FePdSb (P4/nmm) by rVV10 -> unit cell volume 105.6 Å³, number of atoms in the cell 6
B1 Li1 O8 Si3 (P-1) by DFT (r2SCAN) -> volume of the conventional unit cell 272.0 Å³, number of formula units Z 2
zinc metaarsenite (P4_2/mbc) by DFT (r2SCAN) -> conventional cell volume (28 atoms) 399.6 Å³
Nb5Ga4 (P63/mcm) by DFT (r2SCAN) -> unit cell volume 298.3 Å³, number of atoms in the cell 18
ZrPd5 (Cmmm) by PET-OMat-S (machine-learned potential) -> unit cell volume (12 atoms) 192.5 Å³
Ag1 Au1 Cu4 Sn2 (Pmm2) by DFT (r2SCAN) -> unit cell volume (8 atoms) 125.7 Å³, volume per atom 15.71 Å³
Ca2 O6 Pb1 Ti1 (Fm-3m) by LAK -> unit-cell volume 535.0 Å³, number of formula units Z 4
Cr1 H1 O4 Si1 (Pm) by r²SCAN+U -> volume of the conventional unit cell 54.67 Å³, number of formula units Z 1, volume per atom 7.810 Å³
ZrTiO4 (P21) by SevenNet-0 (machine-learned potential) -> volume of the unit cell 133.1 Å³, number of atoms in the cell 12, volume per atom 11.10 Å³
ScHfV2Si2 (P-3m1) by DFT (r2SCAN) -> conventional cell volume (6 atoms) 99.42 Å³
MnFeCoNi (P2/m) by DFT (PBE) -> volume of the conventional unit cell 44.20 Å³, number of formula units Z 1, volume per atom 11.05 Å³
MAX-phase niobium gallium carbide by DFT (PBEsol) -> conventional cell volume 113.4 Å³, number of atoms in the cell 8
N4 Sr2 Ti1 Zn2 (Ccce) by DFT (r2SCAN) -> unit cell volume (Z = 4) 503.3 Å³, volume per atom 13.98 Å³
CdPbPSb (I212121) by DFT (PBEsol) -> conventional cell volume 493.1 Å³, number of atoms in the cell 16
titanium disulfide (I4/m) by GFN1-xTB (tight binding) -> unit-cell volume 513.4 Å³, number of formula units Z 8
Au2 Ni6 Pb11 Sn1 (Pm) by DFT (PBEsol) -> volume of the conventional unit cell 437.0 Å³, number of atoms in the cell 20, volume per atom 21.85 Å³
iridium monosilicide (P2_1/c) by DFT (r2SCAN) -> cell volume (Z = 4) 110.3 Å³
Cu2InGaO4 (P-3m1) by hybrid DFT (HSE06) -> unit-cell volume 98.80 Å³, number of atoms in the cell 8
Sr3Cu9Ga2 (Immm) by DFT (r2SCAN) -> volume of the unit cell 521.9 Å³, number of formula units Z 2, volume per atom 18.64 Å³
face-centered cubic copper by DFT (PBE) -> volume of the unit cell (4 atoms) 47.97 Å³
Li3 Np1 Pb2 Se6 (C2/m) by r²SCAN+rVV10 -> cell volume (Z = 2) 572.4 Å³
Ga17 O40 Sb1 Sn6 (P1) by r²SCANh -> cell volume (Z = 1) 752.0 Å³
Al1 As2 Ga1 (F-43m) by DFT (PBEsol) -> unit-cell volume 1472 Å³, number of formula units Z 16
Al4NAs3 (Cmmm) by GFN1-xTB (tight binding) -> volume of the unit cell 239.5 Å³, number of atoms in the cell 16
B1 Hf1 Ru3 (P4/mbm) by DFT (r2SCAN) -> conventional cell volume (20 atoms) 266.8 Å³
Au3 Zr1 (I4/mmm) by DFT (r2SCAN) -> cell volume 146.7 Å³, number of formula units Z 2
NbMoIr2Si2 (Pmc21) by SevenNet-l3i5 (machine-learned potential) -> cell volume V (Z = 2) 177.7 Å³
NbV2RuN4 (P3m1) by DFT (r2SCAN) -> cell volume 75.80 Å³, number of atoms in the cell 8
Pb7Se6Te (C2/m) by PET-OMat-S (machine-learned potential) -> unit cell volume (Z = 2) 861.3 Å³
2H-VSe2 (P63/mmc) by r²SCAN+D3(BJ) -> volume of the conventional unit cell 122.4 Å³, number of atoms in the cell 6
bismuth oxyselenide (I4/mmm) by DFT (r2SCAN) -> cell volume V 186.1 Å³, number of atoms in the cell 10, volume per atom 18.61 Å³
Na2 O6 Os1 Sb1 (C2/m) by DFT (r2SCAN) -> cell volume 224.8 Å³, number of atoms in the cell 20